Computed values

Ba2CaN2 (No. 139)
functional: TPSS
unit cell volume: 258.3 Å³
number of atoms in the cell: 10

Mn3In2Te3O18 (No. 155)
functional: r²SCAN
unit cell volume (hexagonal axes): 911.0 Å³
number of atoms in the cell: 78

HgCd2S3 (No. 186)
functional: Stillinger-Weber (force field)
unit cell volume (Z = 2): 299.2 Å³

Ag4TiTe4 (I-42m)
functional: r²SCAN
unit cell volume (Z = 2): 530.0 Å³
volume per atom: 29.44 Å³

Ca2NH (No. 164)
functional: GGA-PBEsol
unit cell volume (Z = 1): 63.18 Å³

NF3 (No. 198)
functional: r2SCAN+rVV10
unit cell volume (Z = 4): 222.2 Å³

MoSi3 (No. 51)
functional: r²SCAN
unit cell volume (Z = 20): 1222 Å³

Mg4PdGa (No. 97)
functional: HSE
unit cell volume: 232.9 Å³
number of formula units Z: 2

NiCoSi (P4/nmm)
functional: mBEEF
remark: doubtful
unit cell volume (6 atoms): 66.33 Å³

Sr5Ga3TiNb3O18 (No. 143)
functional: r²SCAN
unit cell volume (30 atoms): 369.6 Å³

BaCaO2 (No. 166)
functional: GGA-PBEsol
unit cell volume (hexagonal axes): 291.9 Å³
number of formula units Z: 3
volume per atom: 24.32 Å³

WMoSSe3 (No. 156)
functional: GFN1-xTB (tight binding)
unit cell volume: 112.4 Å³
number of formula units Z: 1

TiNbNi2Al4 (No. 25)
functional: SevenNet-l3i5 (machine-learned potential)
unit cell volume: 115.1 Å³
number of formula units Z: 1

Cu2GaTe2I (No. 119)
functional: r2SCAN+rVV10
unit cell volume: 323.5 Å³
number of formula units Z: 2

HgI (No. 67)
functional: r2SCAN+D3(BJ)
remark: doubtful: it relaxed to a cell whose proportions differ from the given one's by over 8%
unit cell volume (8 atoms): 306.5 Å³

TiIrGeSi (No. 65)
functional: optPBE-vdW
unit cell volume: 239.3 Å³
number of atoms in the cell: 16
volume per atom: 14.96 Å³